Computed values

[r2SCAN+rVV10 with HSE06 band edges] SnSiSe3 (P21/c), aluminum atom occupying a silicon lattice site (AlSi), in the growth regime where the defect forms most readily (remark: further charges may be stable): formation energy at the VBM for charge state +1 = 1.01 eV, formation energy at the VBM for charge state 0 = 0.59 eV, formation energy at the VBM for charge state -1 = 0.84 eV
[HISS+SOC] ReRh3 (P63/mmc): density of states within about 0.2 eV of the Fermi energy = 0.775 states/eV per atom
[r2SCAN+rVV10] ordered Cs0.5Li0.5Te (I-42d): unscreened Drude plasma frequency ħω_p = 3.08 eV, minimum unscreened plasma energy over polarizations = 0.05 eV, lowest-energy plasmon = 1.82 eV, width of the transparency window above the plasmon = 0.17 eV, opaque-surface solar absorptance α_sol = 62 %, visible light transmittance of a 10 nm film = 84 %
[r2SCAN+U] TbCrTeO6 (P-31c): size of the spin moment μS per chromium atom with spin-orbit interaction, neglecting 4f moments = 2.42 μB
[HSE06+SOC] BaTiOF4 (Pbcm), valence-band holes: S at carrier concentration 1e+18 cm⁻³ and T = 900 K = 770 μV/K, S at carrier concentration 1e+19 cm⁻³ and T = 900 K = 571 μV/K, S at carrier concentration 1e+20 cm⁻³ and T = 900 K = 372 μV/K, S at carrier concentration 1e+21 cm⁻³ and T = 900 K = 170 μV/K
[hybrid DFT (HSE06)] Ca3Sn2Cu2As4 (P-3m1) (remark: doubtful): theoretical direct gap Eg,dir = 0.439 eV
[hybrid DFT (HSE06)] VF3 (P21/c): theoretical smallest direct band-gap energy Eg,dir = 2.88 eV
[DFT (r2SCAN)] BaMg6Sn6 (Immm): main component Vzz of the EFG tensor at Ba = -1.97 ×10²¹ V/m², EFG asymmetry parameter η at the Ba site = 0.41, unsigned quadrupole coupling constant (QCC) of Ba = 11.3 MHz, Ba NQR frequency ν_NQR (highest line) = 5.79 MHz
[r2SCAN+rVV10] P63/mmc Hf(10-10)/P2/c ScTaO4(010): closest atomic contact across the interface = 2.06 Å, interface dipole barrier = 0.87 eV
[hybrid DFT (HSE06)] rock-salt magnesium oxide, aluminum–nitrogen defect pair (AlMg–NO) (remark: Al_Mg–N_O(+4) may not be converged): metastable trap level Et − Ev (4+/3+) = 0.38 eV, metastable trap depth Ec − Et (4+/3+) = 6.16 eV
[r2SCAN+rVV10] P-3m1 CaCd2Sb2(0001) on P63/mmc BaAgP(0001): work of separation W_sep = 1.14 J m-2, closest atomic contact across the interface = 2.60 Å, interface dipole barrier = 1.62 eV
[DFT-PBEsol] TiCu (Pmma): lowest optical phonon frequency at Γ (imaginary shown as negative) = 103.4 cm⁻¹